L12 Pt₃Fe; MACE-MPA-0 (machine-learned potential) (remark: not the ground state); cell volume 59.82 Å³; number of formula units Z 1
TlGa(SeO₄)₂ (C2/m); r²SCAN; cell volume 365.3 Å³; number of atoms in the cell 24
BaBrI (P4/nmm); PET-OMat-S (machine-learned potential); unit cell volume 240.7 Å³; number of atoms in the cell 6
CaBiO₂Br (Cmcm); r²SCAN; unit-cell volume (Z = 4) 397.0 Å³; volume per atom 19.85 Å³
WSe3 (Pm-3m); GGA-PBEsol; cell volume V (4 atoms) 117.1 Å³
AcNbO₄ (I4₁/a); r²SCAN; volume of the conventional unit cell (Z = 4) 367.4 Å³
PtZnGa (Cm); r²SCAN; unit-cell volume (Z = 4) 201.7 Å³
Cu₂InGaSe₂S₂ (Fmm2); LDA; unit cell volume 667.2 Å³; number of formula units Z 4; volume per atom 20.85 Å³
perite (PbBiO₂Cl); r²SCAN; unit-cell volume (20 atoms) 394.8 Å³
Pb3SnS3Se (R3m); r²SCAN; volume of the conventional unit cell (hexagonal axes, Z = 3) 643.2 Å³; volume per atom 26.80 Å³
ScGaAs2O8 (P-4); revPBE; cell volume V 237.3 Å³; number of formula units Z 1; volume per atom 19.77 Å³
ordered InSe₀.₇₅S₀.₂₅ (P3m1); MACE-MPA-0+D3(BJ) (machine-learned potential); cell volume V 236.6 Å³; number of atoms in the cell 8